trigonal barium strontium antimonide Ba₂SrSb₂ in P3̄m1
functional: DFT (PBEsol)
unit cell volume (5 atoms): 205.2 Å³

AgCuCoSn in F-43m
functional: DFT (LDA)
remark: doubtful
unit cell volume (Z = 4): 227.2 Å³
volume per atom: 14.20 Å³

tetragonal vanadium tungsten boride VW₂B₂ in P4/mbm
functional: r²SCAN-L
unit cell volume (10 atoms): 109.1 Å³

triclinic ZnGa₂STeSe₂ in P1
functional: PBEsol+D3(BJ)
unit cell volume: 162.4 Å³
number of atoms in the cell: 7

Hf3GaC in Pm-3m
functional: DFT (LDA)
unit cell volume (Z = 1): 83.55 Å³

trigonal Ge₂Si in P3̄m1
functional: DFT (PBEsol)
unit cell volume (Z = 2): 130.7 Å³
volume per atom: 21.78 Å³

monoclinic La₈Pd₂Se₂S₃O in C2/m
functional: DFT (PBEsol)
unit cell volume: 794.7 Å³
number of formula units Z: 2

AlB2-type HfB₂
functional: DFT (r2SCAN)
unit cell volume (3 atoms): 29.58 Å³

MnCo2P in Fm-3m
functional: DFT (r2SCAN)
unit cell volume (Z = 4): 174.1 Å³
volume per atom: 10.88 Å³

Ba4PbBr10 in I4/m
functional: GAM
unit cell volume: 1187 Å³
number of atoms in the cell: 30
volume per atom: 39.58 Å³

tetragonal chromium niobium oxide CrNbO₄ in I4₁md
functional: PET-OMat-S (machine-learned potential)
unit cell volume: 274.3 Å³
number of formula units Z: 4
volume per atom: 11.43 Å³

tetragonal rubidium manganese fluoride Rb₃Mn₂F₇ in I4/mmm
functional: r²SCAN+U+rVV10
unit cell volume (Z = 2): 393.8 Å³